Calculated properties

According to HSE12, Sr6AlGaO2 (Fm-3m) has a conventional cell volume (40 atoms) of 1090 Å³.
According to PET-OMat-S (machine-learned potential), KLiMnCl6 (P312) has a conventional cell volume of 245.2 Å³ and a number of formula units Z of 1.
At the r²SCAN+U level, Na2CaNpF8 (I-4m2) shows a conventional cell volume (24 atoms) of 323.0 Å³.
According to r²SCAN+rVV10, monoclinic Cu2GeS3 (Cc) has a conventional cell volume of 433.2 Å³ and a number of atoms in the cell of 24.
According to vdW-DF-C09, HfWTiN3 (Imm2) has a conventional cell volume (Z = 2) of 124.2 Å³.
According to r2SCAN, AgAl6 (P-1) has a conventional cell volume (Z = 1) of 113.8 Å³.
According to HSE06, cadmium osmate (Fd-3m) has a conventional cell volume of 1056 Å³, a number of formula units Z of 8 and a volume per atom of 12.00 Å³.
At the r2SCAN level, Li4NCl (R-3m) shows a conventional cell volume (hexagonal axes, Z = 3) of 224.8 Å³ and a volume per atom of 12.49 Å³.
At the PBE level, GaAlCO (P3m1) shows a conventional cell volume of 50.03 Å³ and a number of atoms in the cell of 4.
At the SCAN+rVV10 level, SrHN (Pnma) shows a conventional cell volume (12 atoms) of 163.9 Å³ and a volume per atom of 13.66 Å³.
According to PET-MAD-S 1.6 (machine-learned potential), Ag (C2/m) has a conventional cell volume (2 atoms) of 34.92 Å³.
According to HSE06, nickel monosilicide (Pmmn) has a conventional cell volume (Z = 2) of 45.22 Å³ and a volume per atom of 11.30 Å³.